Computed values

Q: What does r²SCAN give for Al2Zn2Sr3 (space group Immm, No. 71)?
A: The magnetic moment per atom is 0.0 Bohr magnetons per atom.

Task: estimate the r2SCAN+rVV10 result for Sn5Ir6B2 (space group P-62m, No. 189).
Answer: magnetic moment per atom 0.0 Bohr magnetons per atom

Task: estimate the r²SCAN result for GaNi3Sb (space group P-6m2, No. 187).
Answer: magnetic moment per atom 0.0 Bohr magnetons per atom

Q: What does HSE give for LiAlC (space group Pnma)?
A: The magnetic moment per atom is 0.0 Bohr magnetons per atom.